Simulation summary

Compound; Space group; Functional; Result
Ir5Ge7; I4mm; r2SCAN; cell volume (24 atoms) 395.5 Å³
tetragonal Y6AlC2Pb; No. 123; WC; "unit cell volume 227.2 Å³; number of formula units Z 1"
cuprostibite (dicopper antimonide); -; optB86b-vdW; "unit cell volume 97.92 Å³; number of formula units Z 2"
orthorhombic MgSrSi2; No. 62; r2SCAN; "conventional cell volume 363.2 Å³; number of formula units Z 4"
hexagonal Ta3LiSi6N12; No. 193; r2SCAN; "unit cell volume (44 atoms) 472.6 Å³; volume per atom 10.74 Å³"
triclinic InAg3GeO5; No. 2; r2SCAN+rVV10; "unit-cell volume (40 atoms) 555.2 Å³; volume per atom 13.88 Å³"
orthorhombic AlSr3As3; No. 64; HSE06; "unit cell volume 1613 Å³; number of atoms in the cell 56"
orthorhombic Bi2Ba3O; No. 55; r2SCAN+rVV10; cell volume V (24 atoms) 840.2 Å³
tetragonal Ti2FeO6; No. 136; r2SCAN+U; "unit cell volume 186.7 Å³; number of atoms in the cell 18"
trigonal PGO; No. 143; PBE0; volume of the unit cell (Z = 3) 1006 Å³
tetragonal CdCuAgGeSe4; No. 82; HSE06+D3; unit-cell volume (Z = 2) 380.2 Å³
calcium-ferrite-type CaGa2O4; No. 62; HSEsol; unit-cell volume (Z = 4) 279.7 Å³
monoclinic Sc9Ca3O16; No. 6; r2SCAN; cell volume (28 atoms) 324.2 Å³
La2NiRh; Fm-3m; r2SCAN; "unit cell volume 360.2 Å³; number of atoms in the cell 16; volume per atom 22.51 Å³"
orthorhombic TaHfSi; No. 46; PBEsol; unit-cell volume (Z = 4) 202.2 Å³
tetragonal VTaTe8; No. 89; PBE; "volume of the unit cell (Z = 1) 298.3 Å³; volume per atom 29.83 Å³"
rhombohedral GaSc4N5; No. 160; LDA; "volume of the unit cell (hexagonal axes) 401.0 Å³; number of atoms in the cell 30"
InAu3; Fm-3m; r2SCAN; "unit cell volume 295.8 Å³; number of formula units Z 4"
tetragonal BeCd4SeTe4; No. 119; PBEsol; "unit-cell volume 605.8 Å³; number of formula units Z 2"
cubic Ag2TiZn; No. 225; LDA; "unit cell volume 242.5 Å³; number of atoms in the cell 16"
tetragonal Al3IrPtRh; No. 99; PET-OMAD-S (machine-learned potential); conventional cell volume (6 atoms) 81.74 Å³
CaAl2Si2-type Mg2BaAs2; -; r2SCAN+rVV10; unit-cell volume (Z = 1) 133.6 Å³
Ni3C; R-3c; PBEsol; "unit cell volume (hexagonal axes, 24 atoms) 227.5 Å³; volume per atom 9.477 Å³"
BaLu2ZnO5; I4/mcm; r2SCAN; unit cell volume (Z = 4) 469.8 Å³
zinc blende beryllium monosulfide; -; PBE; "volume of the unit cell 116.6 Å³; number of formula units Z 4"
rhombohedral Bi7Sb; No. 160; PET-OMAD-S (machine-learned potential); "volume of the unit cell (hexagonal axes) 813.5 Å³; number of formula units Z 3; volume per atom 33.90 Å³"
orthorhombic dicalcium silicide; No. 62; r2SCAN+rVV10; unit cell volume (Z = 4) 327.0 Å³
trigonal NbTaTiC3; No. 164; SevenNet-0 (machine-learned potential); "unit-cell volume (12 atoms) 131.6 Å³; volume per atom 10.97 Å³"
triclinic FeTiP2O8; No. 1; r2SCAN+U; "unit cell volume 441.0 Å³; number of atoms in the cell 36"
orthorhombic LaSrSi2; No. 38; r2SCAN; "conventional cell volume 212.7 Å³; number of formula units Z 2"
hexagonal OsCa3N3; No. 176; r2SCAN; "volume of the conventional unit cell (14 atoms) 233.5 Å³; volume per atom 16.68 Å³"
monoclinic GaNaAs; No. 12; PBEsol; volume of the conventional unit cell (12 atoms) 276.2 Å³